Simulation summary

r²SCAN + spin-orbit coupling predicts that Mg2CoO4 (space group Fd-3m) has a MCA constant of 0.067 MJ/m³ and a magnetocrystalline anisotropy energy of 0.030 meV per magnetic atom.
r²SCAN + spin-orbit coupling gives Fe4Co2SnSi (space group P-4m2, #115) a MCA constant of 0.27 MJ/m³, a magnetocrystalline anisotropy energy of 0.028 meV per magnetic atom, a magnetocrystalline anisotropy field μ₀H_A of 0.48 T, a magnetic hardness parameter of 0.41, a theoretical (BH)_max of 368 kJ/m³ and a spin-only magnetisation of 1.45 T.
r²SCAN + spin-orbit coupling predicts that BaInCrF6 (space group P3m1, #156) has a MCA constant of 0.056 MJ/m³, a magnetocrystalline anisotropy energy of 0.047 meV per magnetic atom and a spin-only magnetisation of 0.26 T.
r²SCAN + spin-orbit coupling predicts that CoNi4Ir2 (space group C2/m, #12) has a MCA constant of 11.6 MJ/m³, a magnetocrystalline anisotropy energy of 1.2 meV per magnetic atom, a magnetocrystalline anisotropy field μ₀H_A of 33 T, a magnetic hardness parameter of 4.27, a theoretical (BH)_max of 159 kJ/m³ and a spin-only magnetisation of 0.89 T.